Formula	Symmetry	Case	Theory	Result
Pb2OSe	Pmmn, no. 59	-	r²SCAN	net magnetization 0.0 μB per atom
SnO(001) [P4/nmm] deposited on La2Si2O7(011) [P2_1/c]	-	-	r²SCAN+rVV10	work of separation per unit area 0.315 J/m²; closest atomic contact across the interface 3.19 angstrom; interface dipole barrier 0.976 eV
diboron trisulfide-I	-	-	GGA-PBEsol	length of lattice vector a 4.104 angstrom; b lattice parameter 10.774 angstrom; c lattice constant 18.833 angstrom; β 96.48 degrees
W4SeTe7	Cm	-	rVV10	lowest zone-centre optic mode frequency (negative when imaginary) 20.60 cm^-1
LiAlCl4 (lithium aluminum chloride)	P2_1/c, no. 14	-	r²SCAN	EFG Vzz (Li) 0.04 ×10²¹ V/m²; Li quadrupolar asymmetry parameter ηQ 0.54; magnitude of e²qQ/h at the Li site 0.038 MHz; highest zero-field quadrupole resonance frequency of the Li nuclei 0.020 MHz; EFG Vzz (Al) 0.88 ×10²¹ V/m²; Al quadrupolar asymmetry parameter ηQ 0.81
Cu3MgNi4O12	Im-3, no. 204	-	r²SCAN+U	highest zero-field quadrupole resonance frequency of the O nuclei 2.74 MHz
3C-SiC	F-43m	Ca on Si's site, in the growth that favours it most	r²SCAN with HSE06 band edges	formation energy (EF = Eg/2) 6.25 eV
Co2Pt3	I4/mmm, no. 139	(110) face, film 3.8 angstroms in thickness	GGA-PBEsol	avg. NN distance rNN 2.473 angstrom; vertical distance between the film's topmost and bottommost nuclei 1.896 angstrom; min. internuclear distance 2.448 angstrom